First-principles data

Within r2SCAN with HSE06 band edges, F on Se's site in Na2Se3 (space group Pnma) (site 4c at 0.25 0.25 0.84, in the growth that favours it most) is found to have a formation energy with the Fermi level at midgap of 1.36 eV. The point defect Sn(Cd)[0] in orthorhombic Pb₂CdSnS₄ (space group Pmm2, no. 25) (32-atom cell) was studied in r2SCAN, where its computed energy of the lowest unoccupied state relative to the highest occupied state equals 0.027 eV. tetragonal AgBiOTe (space group P4/nmm, no. 129) was studied in HSE06, with r2SCAN's spin-orbit correction, where its computed bandgap of the photodiode absorber equals 0.40 eV. Within HSE06, trigonal CsRbUCl₆ (space group P3̄1c, no. 163) is found to have a computed lowest direct bandgap of 3.32 eV. Within r2SCAN+U, NaLiMnCl4 (space group Imma) is found to have an average net Bader charge per Na atom of 0.87 e, an average net Bader charge per Li atom of 0.91 e, an average net Bader charge per Mn atom of 1.46 e and an average net Bader charge per Cl atom of -0.81 e. Within r2SCAN, orthorhombic La₄As₂O₃S₆(110) surface (space group Iba2, no. 45) (outermost layer S, subsurface As and S, from the bulk band edges) is found to have a surface ionization potential (IP) of 5.65 eV. orthorhombic SrPtAgAl₅ (space group Imm2, no. 44) was studied in r2SCAN, where its elastic stiffness constant C44 equals 47.8 GPa, its elastic stiffness constant C55 equals 50.1 GPa and its elastic stiffness constant C66 equals 57.7 GPa. The point defect V(Hf)[0] (3-fold site) in monoclinic Hf₂Ti₆C₅ (space group Cm, no. 8) (26-atom cell, from the pure elements) was studied in SG4 (remark: doubtful: it includes the strain energy of another functional's geometry), where its formation energy equals 4.85 eV.